Calculated properties

Calculations on a neutral La-on-Zn antisite in CaLa2Zn (Immm) (36-atom cell) with HSE06 yield a density of states within about 0.4 eV of the Fermi level of 0.761 states/eV per atom.

Calculations on MoAsP (Pmc21) (1 + 1 superlattice) with HSE06 yield a density of states within about 0.4 eV of the Fermi level of 0.138 states/eV per atom.

With HSE06, we obtain for Sn2Cu (I4/mcm) a density of states within about 0.4 eV of the Fermi level of 0.346 states/eV per atom and a highest zone-centre vibration of the computed cell of 137.2 cm⁻¹.

With LDA, we obtain for LaCd2 (P6/mmm) a density of states within about 0.4 eV of the Fermi level of 0.642 states/eV per atom.

With r2SCAN, we obtain for the point defect N_O (site 1 of 4) in ordered Hf0.5Ti0.5WO4 (Imm2) (3.12% N doping) (remark: doubtful: the average over energy may be far from the value at the Fermi level itself, and can even change the other way) a density of states within about 0.4 eV of the Fermi level of 0.388 states/eV per atom.

Calculations on the point defect Va_Mg^× (site 1 of 4) in Mg9In2Al (P4/mmm) (cell size N_atoms = 48) with r2SCAN+SOC yield a density of states within about 0.4 eV of the Fermi level of 0.392 states/eV per atom.

Calculations on Lu substituting for Sc (next to 2 Cu and 10 Si) in Sc2CuSi3 (Fmmm) (1 in 12) with HSEsol yield a density of states within about 0.4 eV of the Fermi level of 0.257 states/eV per atom.

Calculations on a neutral C vacancy (site 1 of 2) in GeSiC (Cm) (36-atom cell) with r2SCAN yield a density of states within about 0.4 eV of the Fermi level of 0.119 states/eV per atom.

With r2SCAN, we obtain for V7Cr6 (R-3m) ((0001) in-plane biaxial strain of +4.5%, no out-of-plane cell relaxation) (remark: doubtful: the average over energy may be far from the value at the Fermi level itself, and can even change the other way) a density of states within about 0.4 eV of the Fermi level of 0.991 states/eV per atom.